Computed values

Calculations on free holes in lautite (CuAsS) with HSE06 with spin–orbit coupling yield a peak thermoelectric power factor per relaxation time at room temperature of 9.3 ×10¹⁰ W/(m K² s), a peak thermoelectric power factor per relaxation time at 600 K of 29 ×10¹⁰ W/(m K² s) and a peak thermoelectric power factor per relaxation time at 900 K of 52 ×10¹⁰ W/(m K² s).
Calculations on electron transport in Cs2Al2O(AsO4)2 in No. 2 with HSE06 with spin–orbit coupling yield a peak thermoelectric power factor per relaxation time at room temperature of 2.8 ×10¹⁰ W/(m K² s), a peak thermoelectric power factor per relaxation time at 600 K of 7.8 ×10¹⁰ W/(m K² s) and a peak thermoelectric power factor per relaxation time at 900 K of 14 ×10¹⁰ W/(m K² s).
With r2SCAN with spin–orbit coupling, we obtain for free holes in Sr5Sn2P6 in No. 55 (remark: The undoped crystal's own electrons and holes change the coefficient by 10 μV/K or more up to 10¹⁸ per cm³ at 600 K and up to 10¹⁹ at 900 K, and the second set's often at heavier doping and lower temperature too. Those values hang on the gap, and on giving electrons and holes the same relaxation time. r2SCAN usually makes a gap too narrow. HSE06 gives these bands a gap of 1.02 eV) a peak thermoelectric power factor per relaxation time at room temperature of 14 ×10¹⁰ W/(m K² s), a peak thermoelectric power factor per relaxation time at 600 K of 21 ×10¹⁰ W/(m K² s) and a peak thermoelectric power factor per relaxation time at 900 K of 26 ×10¹⁰ W/(m K² s).
With HSE06 with spin–orbit coupling, we obtain for electrons in elpasolite Rb2KGaF6 in Fm-3m a peak thermoelectric power factor per relaxation time at room temperature of 3.0 ×10¹⁰ W/(m K² s), a peak thermoelectric power factor per relaxation time at 600 K of 8.3 ×10¹⁰ W/(m K² s) and a peak thermoelectric power factor per relaxation time at 900 K of 15 ×10¹⁰ W/(m K² s).
With HSE06 with spin–orbit coupling, we obtain for free holes in gold monosulfide in No. 12 a peak thermoelectric power factor per relaxation time at room temperature of 9.6 ×10¹⁰ W/(m K² s), a peak thermoelectric power factor per relaxation time at 600 K of 30 ×10¹⁰ W/(m K² s) and a peak thermoelectric power factor per relaxation time at 900 K of 60 ×10¹⁰ W/(m K² s).
Calculations on electron transport in BaYGaS4 in No. 11 with HSE06 with spin–orbit coupling yield a peak thermoelectric power factor per relaxation time at room temperature of 3.3 ×10¹⁰ W/(m K² s), a peak thermoelectric power factor per relaxation time at 600 K of 9.0 ×10¹⁰ W/(m K² s) and a peak thermoelectric power factor per relaxation time at 900 K of 16 ×10¹⁰ W/(m K² s).
Calculations on free holes in delafossite LuAgO2 with HSE06 with spin–orbit coupling yield a peak thermoelectric power factor per relaxation time at room temperature of 38 ×10¹⁰ W/(m K² s), a peak thermoelectric power factor per relaxation time at 600 K of 70 ×10¹⁰ W/(m K² s) and a peak thermoelectric power factor per relaxation time at 900 K of 86 ×10¹⁰ W/(m K² s).
Calculations on electron transport in strontium zinc niobate in No. 164 with r2SCAN with spin–orbit coupling yield a highest power factor normalised by the relaxation time at room temperature with a Seebeck coefficient of magnitude no less than 100 microvolts per K of 12 ×10¹⁰ W/(m K² s).
With r2SCAN with spin–orbit coupling, we obtain for electron transport in Sr2(NO3)(OH)3 in No. 189 a peak thermoelectric power factor per relaxation time at room temperature of 5.4 ×10¹⁰ W/(m K² s), a peak thermoelectric power factor per relaxation time at 600 K of 9.8 ×10¹⁰ W/(m K² s) and a peak thermoelectric power factor per relaxation time at 900 K of 12 ×10¹⁰ W/(m K² s).
Calculations on free holes in CaMg3Si4O12 in No. 5 with HSE06 with spin–orbit coupling yield a peak thermoelectric power factor per relaxation time at room temperature of 15 ×10¹⁰ W/(m K² s), a peak thermoelectric power factor per relaxation time at 600 K of 19 ×10¹⁰ W/(m K² s) and a peak thermoelectric power factor per relaxation time at 900 K of 20 ×10¹⁰ W/(m K² s).
With HSE06 with spin–orbit coupling, we obtain for electron transport in Ca2ZnO3 in No. 36 a peak thermoelectric power factor per relaxation time at room temperature of 2.7 ×10¹⁰ W/(m K² s), a peak thermoelectric power factor per relaxation time at 600 K of 7.5 ×10¹⁰ W/(m K² s) and a peak thermoelectric power factor per relaxation time at 900 K of 14 ×10¹⁰ W/(m K² s).
Calculations on free holes in CsBeF3 in No. 62 with r2SCAN with spin–orbit coupling (remark: The holes are so heavy that they may hop rather than move in bands, which the calculation assumes) yield a peak thermoelectric power factor per relaxation time at room temperature of 9.1 ×10¹⁰ W/(m K² s), a peak thermoelectric power factor per relaxation time at 600 K of 8.4 ×10¹⁰ W/(m K² s) and a peak thermoelectric power factor per relaxation time at 900 K of 7.9 ×10¹⁰ W/(m K² s).
Calculations on electron transport in C4H8Li2O8 in No. 2 with r2SCAN with spin–orbit coupling (remark: The electrons are so heavy that they may hop rather than move in bands, which the calculation assumes) yield a peak thermoelectric power factor per relaxation time at room temperature of 5.8 ×10¹⁰ W/(m K² s), a peak thermoelectric power factor per relaxation time at 600 K of 5.5 ×10¹⁰ W/(m K² s) and a peak thermoelectric power factor per relaxation time at 900 K of 5.0 ×10¹⁰ W/(m K² s).
With r2SCAN with spin–orbit coupling, we obtain for free holes in rubidium difluorophosphate in No. 62 (remark: The holes are so heavy that they may hop rather than move in bands, which the calculation assumes) a peak thermoelectric power factor per relaxation time at room temperature of 5.5 ×10¹⁰ W/(m K² s), a peak thermoelectric power factor per relaxation time at 600 K of 4.1 ×10¹⁰ W/(m K² s) and a peak thermoelectric power factor per relaxation time at 900 K of 3.2 ×10¹⁰ W/(m K² s).
Calculations on free holes in Mg3CrN4 in No. 31 with r2SCAN with spin–orbit coupling yield a peak thermoelectric power factor per relaxation time at room temperature of 16 ×10¹⁰ W/(m K² s), a peak thermoelectric power factor per relaxation time at 600 K of 30 ×10¹⁰ W/(m K² s) and a peak thermoelectric power factor per relaxation time at 900 K of 37 ×10¹⁰ W/(m K² s).
With r2SCAN with spin–orbit coupling, we obtain for free holes in La2MgHfO6 in No. 14 a peak thermoelectric power factor per relaxation time at room temperature of 10 ×10¹⁰ W/(m K² s).